DFT results

Ru2ScTa [Fm-3m], gap: HSE06, wavelength: 365, period: 100, width: 30, height: 150; PBEsol, with independent particles; film RI at 365 nm 3.71; film extinction coefficient at 365 nm 3.33